Simulation summary

Compound  Symmetry  System  Theory  Remark  Result
Sc2FeCuCo4C2  I4/mmm  at 2 GPa  HSE06  -  lowest optical phonon at the zone centre (negative if imaginary) 85.22 cm⁻¹
Hf2Al2Ca2O9  Pbcn, No. 60  O monovacancy (V_O), Wyckoff 8d, x = 0.01, y = 0.23, z = 0.93, optimal growth conditions for forming this defect  r2SCAN with HSE06 band edges  further charges may be stable  formation energy with Fermi level in mid gap 0.36 eV
NbTaAg6S8  P-4m2, No. 115  -  r2SCAN+rVV10  -  mean on site force constant (Ag) 67 N/m; mean on site force constant (Ta) 387 N/m; mean on site force constant (Nb) 359 N/m; mean on site force constant (S) 149 N/m
Pd2Ni2La3Ge4  Immm, No. 71  -  r2SCAN  -  volume 20 Å³/atom
MnCsS2  C2/m, No. 12  -  r2SCAN + SOC  -  magnetic anisotropy constant 0.73 MJ/m³; magnetic anisotropy energy 0.53 meV per magnetic atom
Y2RhZn6  P-3m1  -  r2SCAN  -  formation energy -0.4 eV/atom
AuMnS2  R-3m, No. 166  -  r2SCAN  -  states at Fermi level with spin-orbit coupling 0.34 per eV per atom
Sc3InN4  C2/c  +3% biaxial strain in the (001) plane, other dimensions held  PBEsol  -  hole mass (harmonic mean over directions) 0.494 m_e; energy relative to the unstrained cell 30.03 meV/atom; mean in-plane stress, positive in tension 13.32 GPa
AlFe2B2  Cmmm, No. 65  -  PBEsol  -  current weighted mean free path at 300 K 5.8 nm; currents spin polarisation towards the majority 81 %
monoclinic double perovskite strontium cobalt tungstate  -  -  r2SCAN+U  -  percent change of axes for 1 percent of volume (a) 0.30; percent change of axes for 1 percent of volume (b) 0.36; percent change of axes for 1 percent of volume (c) 0.32
Al2Y3La3C2  Fmmm, No. 69  -  PBEsol  -  density of states within about 0.4 eV of the Fermi level 0.665 states/eV per atom; shear modulus (Hill average) 46.65 GPa; Young's modulus (Hill average) 114.0 GPa; Poisson's ratio (Hill average) 0.222; longitudinal speed of sound in a polycrystal 5.066 km/s; transverse speed of sound in a polycrystal 3.030 km/s
Hg2Sn2AsSb3  Amm2  -  MS-PBEl  doubtful: it includes the strain energy of another functional's geometry  energy relative to the C2 order 31.69 meV/atom
Al3NiCa2  P63/mmc, No. 194  -  r2SCAN  -  bulk modulus 69 GPa
RuTa2O7F  Cmmm  -  r2SCAN  -  computed least direct gap 0.59 eV; computed band gap with spin-orbit coupling 0.48 eV
AuNa3O3  P42/mnm, No. 136  -  r2SCAN  -  nearest neighbours (Au–O) 1.99 Å; nearest neighbours (Na–O) 2.25 Å
GaIn3Pt4Sr2  P-4m2, No. 115  -  r2SCAN  -  computed band gap with spin-orbit coupling 0.00 eV